crystal & space group & functional & result \\
\hline
trigonal PbSnIn₇ & P312 & PET-OMAD-S (machine-learned potential) & unit cell volume (Z = 1) 236.8 Å³ \\
Li2H2SeS & Pma2 & r2SCAN+rVV10 & unit cell volume 199.4 Å³; number of formula units Z 2 \\
1T-titanium ditelluride & - & PBE+D3(BJ) & cell volume V 74.86 Å³; number of formula units Z 1; volume per atom 24.95 Å³ \\
tetragonal IrK₂Cl₂Br₄ & I4/mmm & SevenNet-0 (machine-learned potential) & volume of the conventional unit cell 561.2 Å³; number of atoms in the cell 18 \\
Ti2Ni3Bi3 & P3m1 & r2SCAN+rVV10 & cell volume V 160.2 Å³; number of formula units Z 1 \\
triclinic Na₂SbBr₅ & P1̄ & r2SCAN+rVV10 & unit-cell volume (Z = 2) 493.4 Å³ \\
monoclinic V₃CaO₈ & P2₁/m & r2SCAN+U & unit cell volume (Z = 2) 301.4 Å³ \\
tetragonal Ag₂KSbS₄ & I4̄2m & GGA-PBEsol & volume of the conventional unit cell 395.0 Å³; number of atoms in the cell 16; volume per atom 24.69 Å³ \\